{"formula": "Cu2HgSiSe4", "sg": "Pmn21", "xc": "GW (G0W0@r2SCAN)", "Z factor at the valence band edge": 0.66, "Z(CBM)": 0.72}
{"formula": "GdAgSe₂", "sg": "I4₁md, #109", "case": "(1 0 0) surface plane, outermost layer GdAgSe₂, subsurface GdAgSe₂", "xc": "r2SCAN+rVV10", "unoccupied surface-state position below the conduction band edge [eV]": 0.20, "mean tensile surface stress (τ11 + τ22)/2 [N/m]": 1.1}